{"compound": "monoclinic Ga3AlN3As", "space_group": "Pm", "system": "under biaxial strain of -2.4% in the (001) plane", "method": "GGA-PBEsol", "lowest optical phonon at the zone centre (negative if imaginary) [cm⁻¹]": 59.22}
{"compound": "hexagonal TaNi5", "space_group": "P-62m", "method": "GGA-PBEsol", "lowest optical phonon at the zone centre (negative if imaginary) [cm⁻¹]": 143.3}
{"compound": "hexagonal Cr3Cu", "space_group": "P63/mmc", "method": "PET-OMat-S (machine-learned potential)", "lowest optical phonon at the zone centre (negative if imaginary) [cm⁻¹]": 130.8}
{"compound": "hexagonal AlCu", "space_group": "P6/mmm", "system": "-2.4% [1-100] uniaxial strain", "method": "r²SCAN", "lowest optical phonon at the zone centre (negative if imaginary) [cm⁻¹]": 72.07}
{"compound": "rhombohedral Y5C", "space_group": "R-3m", "method": "r2SCAN+D3(BJ)", "lowest optical phonon at the zone centre (negative if imaginary) [cm⁻¹]": 27.49}
{"compound": "Mg2YFe2", "space_group": "I4/mmm", "method": "SevenNet-0 (machine-learned potential)", "lowest optical phonon at the zone centre (negative if imaginary) [cm⁻¹]": 98.11}
{"compound": "tetragonal Sc2ZrNbGe2", "space_group": "P-4m2", "method": "r²SCAN", "lowest optical phonon at the zone centre (negative if imaginary) [cm⁻¹]": 121.7}
{"compound": "orthorhombic Li2MgBr4", "space_group": "Cmmm", "system": "shear strain of +2.25% between the [100] and [001] directions", "method": "MACE-MPA-0 (machine-learned potential)", "lowest optical phonon at the zone centre (negative if imaginary) [cm⁻¹]": 57.90}
{"compound": "rhombohedral In2Al5As4Bi3", "space_group": "R3m", "system": "lattice fixed to that of In2Al5As4Sb3", "method": "GGA-PBEsol", "lowest optical phonon at the zone centre (negative if imaginary) [cm⁻¹]": 11.00}
{"compound": "tetragonal Ti2PdNi3Al2", "space_group": "P-4m2", "system": "shear strain of +4.5% between the [001] and [100] directions", "method": "GGA-PBEsol", "lowest optical phonon at the zone centre (negative if imaginary) [cm⁻¹]": 84.70}
{"compound": "trigonal NaInS2", "space_group": "P-3m1", "method": "GGA-PBEsol", "lowest optical phonon at the zone centre (negative if imaginary) [cm⁻¹]": 105.5, "mean lattice thermal conductivity at 300 K [W/(m K)]": 3.107, "lattice thermal conductivity across the c axis at 300 K [W/(m K)]": 3.617, "lattice thermal conductivity along the c axis at 300 K [W/(m K)]": 2.087, "mean lattice thermal conductivity at 300 K with a single isotope of each element [W/(m K)]": 3.110}
{"compound": "rhombohedral CdSn2As2", "space_group": "R-3m", "method": "HSE", "lowest optical phonon at the zone centre (negative if imaginary) [cm⁻¹]": 60.62}
{"compound": "TaNbAs2O10", "space_group": "Amm2", "system": "on the lattice of TaNbV2O10", "method": "r²SCAN", "lowest optical phonon at the zone centre (negative if imaginary) [cm⁻¹]": 78.78, "mean electronic relative permittivity": 3.581, "long-wavelength refractive index (mean over directions)": 1.892}
{"compound": "tetragonal Ca3BeN2O", "space_group": "P4/mmm", "method": "GGA-PBEsol", "lowest optical phonon at the zone centre (negative if imaginary) [cm⁻¹]": 126.0, "mean electronic relative permittivity": 5.146, "long-wavelength refractive index (mean over directions)": 2.269}
{"compound": "tetragonal CaCuGaAl2", "space_group": "I4mm", "method": "GGA-PBEsol", "lowest optical phonon at the zone centre (negative if imaginary) [cm⁻¹]": 125.4, "resistivity from phonons at 300 K (in the basal plane) [μΩ cm]": 9.105, "resistivity from phonons at 300 K (along c) [μΩ cm]": 9.074, "electron-phonon coupling constant λ": 0.286, "electrons' mean free path at 300 K [nm]": 14.19}
{"compound": "C15 NbCo2", "space_group": "Fd-3m", "method": "r²SCAN", "lowest optical phonon at the zone centre (negative if imaginary) [cm⁻¹]": -77.67}
{"compound": "rhombohedral SrMgAsI", "space_group": "R-3m", "method": "r2SCAN+D3(BJ)", "lowest optical phonon at the zone centre (negative if imaginary) [cm⁻¹]": 37.47}
{"compound": "monoclinic In2TeSe", "space_group": "Cm", "method": "HSE06+D3", "lowest optical phonon at the zone centre (negative if imaginary) [cm⁻¹]": 61.39}
{"compound": "trigonal LaSc2NS2", "space_group": "P-3m1", "method": "HSE", "lowest optical phonon at the zone centre (negative if imaginary) [cm⁻¹]": 107.7}
{"compound": "orthorhombic Al3Ga2As5", "space_group": "Imm2", "method": "GGA-PBEsol", "lowest optical phonon at the zone centre (negative if imaginary) [cm⁻¹]": 62.55}
{"compound": "Hf2TiGe", "space_group": "Cmcm", "method": "GGA-PBEsol", "lowest optical phonon at the zone centre (negative if imaginary) [cm⁻¹]": 39.68}
{"compound": "tetragonal Sc4Mo4Sn3Ge", "space_group": "I4mm", "method": "PET-OMat-S (machine-learned potential)", "lowest optical phonon at the zone centre (negative if imaginary) [cm⁻¹]": 40.62}
{"compound": "2H-tungsten(IV) selenide", "system": "shear strain of +4.5% between the [11-20] and [0001] directions", "method": "LDA", "lowest optical phonon at the zone centre (negative if imaginary) [cm⁻¹]": 19.34}
{"compound": "tetragonal Li2AgAsS4", "space_group": "I-42m", "system": "under biaxial strain of +1.5% in the (100) plane", "method": "r²SCAN", "lowest optical phonon at the zone centre (negative if imaginary) [cm⁻¹]": 51.56, "mean electronic relative permittivity": 5.295, "long-wavelength refractive index (mean over directions)": 2.301}
{"compound": "hexagonal Sr2Zn2GeSn", "space_group": "P-6m2", "method": "GGA-PBEsol", "lowest optical phonon at the zone centre (negative if imaginary) [cm⁻¹]": 51.94}
{"compound": "TiAl2", "space_group": "Cmmm", "method": "GGA-PBEsol", "lowest optical phonon at the zone centre (negative if imaginary) [cm⁻¹]": 220.7}
{"compound": "tetragonal Mg5Se2Te3", "space_group": "I-4m2", "method": "GGA-PBEsol", "lowest optical phonon at the zone centre (negative if imaginary) [cm⁻¹]": 37.79, "mean electronic relative permittivity": 5.362, "long-wavelength refractive index (mean over directions)": 2.316, "birefringence (extraordinary less ordinary index)": 0.004}
{"compound": "orthorhombic NiAu2Cu", "space_group": "Pmmm", "method": "GGA-PBEsol", "remark": "doubtful: it relaxed to a cell whose proportions differ from the given one's by over 8%", "lowest optical phonon at the zone centre (negative if imaginary) [cm⁻¹]": 78.21}
{"compound": "CsZn2BO3Cl2", "space_group": "R32", "system": "-1.5% biaxial strain in the (0001) plane, other dimensions held", "method": "r²SCAN", "lowest optical phonon at the zone centre (negative if imaginary) [cm⁻¹]": 29.67}
{"compound": "monoclinic Hf2TiMoN4", "space_group": "P2/m", "method": "GGA-PBEsol", "lowest optical phonon at the zone centre (negative if imaginary) [cm⁻¹]": -146.8}
{"compound": "tetragonal HfWO4", "space_group": "P-421m", "method": "PET-OMat-S (machine-learned potential)", "remark": "doubtful: it relaxed to a cell whose proportions differ from the given one's by over 8%", "lowest optical phonon at the zone centre (negative if imaginary) [cm⁻¹]": -170.8}
{"compound": "YHfInAl", "space_group": "P4mm", "method": "HSE", "lowest optical phonon at the zone centre (negative if imaginary) [cm⁻¹]": 85.24}